Computed values

r2SCAN run on Ga2CaSiO6 (P2_1/c, #14) finished: bulk modulus = 118 GPa
PET-OMat-S (machine-learned potential) run on calcium pyrovanadate (C2/m, #12) finished: bulk modulus = 72 GPa
r²SCAN+U run on manganic sulfate (R-3, #148) finished: bulk modulus = 44 GPa
r²SCAN+rVV10 run on CrPS4 (C2/m) finished: bulk modulus = 32 GPa
r²SCAN+U run on CrGeWO6 (P4_2nm, #102) finished: bulk modulus = 254 GPa
r2SCAN run on TiFe2Ir (F-43m) finished: bulk modulus = 200 GPa
r2SCAN run on thorium nitride chloride (P4/nmm, #129) finished: bulk modulus = 89 GPa
r2SCAN run on MnMgSi (P4/nmm, #129) finished: bulk modulus = 71 GPa
r²SCAN+U+rVV10 run on nickel selenite (Pnma, #62) finished: bulk modulus = 122 GPa
r2SCAN run on AuMn2Ti3 (P4/mmm, #123) finished: bulk modulus = 87 GPa
r2SCAN run on Pd3Mg2Ca (P4/mmm, #123) finished: bulk modulus = 84 GPa
r2SCAN run on GaTa2Sb3 (P-4m2, #115) finished: bulk modulus = 127 GPa